Calculated properties

When Y<sub>3</sub>C (Immm, No. 71) is calculated with rev-vdW-DF2, the cell volume is 199.8 Å³ and the number of atoms in the cell is 8.

When In<sub>2</sub>Al<sub>2</sub>BN<sub>5</sub> (R3m, No. 160) is calculated with PET-MAD-S 1.6 (machine-learned potential), the volume of the unit cell (hexagonal axes) is 345.6 Å³ and the number of atoms in the cell is 30.

We ran DFT (r2SCAN) on Pt<sub>6</sub>AlGe (P4/mmm, No. 123) and found that its cell volume V is 119.6 Å³ and its number of atoms in the cell is 8.

We ran PBE+D3(BJ) on VS<sub>2</sub> (P-3m1, No. 164) and found that its unit-cell volume is 47.91 Å³ and its number of atoms in the cell is 3.